Calculations on CuPdTe3 (P-3m1) with PET-MAD, harmonic, on a structure that the potential relaxed and DFT didn't yield an upper-to-lower edge frequency ratio of the lowest phonon band gap (machine-learning potential, 1 if no gap) of 1, a MLIP zero-point energy E_ZPE of 22.0 meV/atom and a harmonic lattice entropy at 298 K from ML force field phonons of 211.0 J/(mol K). Calculations on LaRuSn (C2/m) with r2SCAN yield an E above hull of 0.0 meV/atom, a cohesive energy of 5.12 eV/atom, a Fermi-level density of states of 0.39 per eV per atom, an unrenormalised electronic heat capacity coefficient of 2.76 mJ/(mol K²), a mass per unit volume of 8.22 g/cm^3 and a formation energy per atom including spin-orbit coupling of -0.626 eV/atom. Calculations on Ni12Ga3Ge (P4/mmm) with r2SCAN yield an E above hull of 1 meV/atom, a cohesive energy of 4.53 eV/atom, a Fermi-level density of states of 0.57 per eV per atom, an unrenormalised electronic heat capacity coefficient of 21.6 mJ/(mol K²) and a mass per unit volume of 9.24 g/cm^3. With PBEsol+DMFT, we obtain for the (10-10) surface of Y3NiGa3Si2 (P-62m) (d_slab = 5.9 Å) a Sommerfeld constant of 7.011 mJ/(mol K²).